Na2Co(NO3)4 (space group P21/c) was studied in r2SCAN+U, where its net magnetic moment μ equals 0.16 μ_B/atom. Within r2SCAN meta-GGA, BaTiAs2 (space group P63/mmc) is found to have a ΔHf of -1.10 eV/atom. Sc3Ru2Pt (space group P4/mmm) was studied in r2SCAN meta-GGA, where its shortest Sc–Ru bond length equals 2.73 Å and its shortest Sc–Pt bond length equals 2.83 Å. Within r2SCAN meta-GGA, Ca2Ru2Si2B (space group C2/m) is found to have a N_3d(EF) of Ca in states/(eV·Ca atom) of 0.23, a N_4d(EF) of Ru in states/(eV·Ru atom) of 0.46, a N_3p(EF) of Si in states/(eV·Si atom) of 0.20 and a N_2p(EF) of B in states/(eV·B atom) of 0.13. The 121Sb Mössbauer parameters of CeCuSb2 (space group P4/nmm) was studied in r2SCAN meta-GGA, where its average isomer shift relative to InSb equals 0.19 mm/s. TlGaZrCl6 (space group P-31c) was studied in r2SCAN+rVV10, where its electron density-of-states effective mass equals 7.9 m₀, its CB effective density of states at 300 K equals 5.6e+20 per cm³, its gap to the next-higher conduction band equals 0.00 eV, its hole effective mass equals 3.9 m₀, its m*_DOS,h equals 2.9 m₀ and its Nv at 300 K equals 1.2e+20 per cm³. The potassium 2p core state in KInP2S7 (space group C2) (reference: potassium, in space group 229) was studied in r2SCAN meta-GGA, where its binding energy relative to the valence band maximum equals 292.91 eV, its XPS binding energy shift equals -1.69 eV, its initial-state contribution to the core-level shift equals -3.09 eV and its core-hole screening contribution to the binding energy shift equals 1.40 eV. Pt2AlSn4 (space group R-3m) was studied in r2SCAN meta-GGA, where its plasma energy ħω_p equals 4.32 eV, its rms band velocity at the Fermi level equals 8.30 ×10⁵ m/s, its ρλ equals 23.3 ×10⁻¹⁶ Ω m², its lowest Drude plasma frequency equals 3.66 eV, its largest principal value of ωp equals 4.62 eV and its resistivity × MFP along the best axis equals 20.6 ×10⁻¹⁶ Ω m². La2MnScSe6 (space group P21/c) was studied in HSE06 hybrid DFT, where its computed minimum direct energy gap equals 0.17 eV. LaYGe2 (space group Pmc21) was studied in r2SCAN meta-GGA, where its average Bader charge of La equals 1.25 e, its average Bader charge of Y equals 1.51 e and its average Bader charge of Ge equals -1.38 e. Within r2SCAN meta-GGA, WIr2 (space group Pnma) is found to have a real part of the relative permittivity at 633 nm of 17 and an Im(ε) at 633 nm of 34. Within DFT-LDA, ordered SnS0.5Se0.5Te (space group P3m1) is found to have a N(E) within ~0.2 eV of EF of 0.408 states/eV per atom.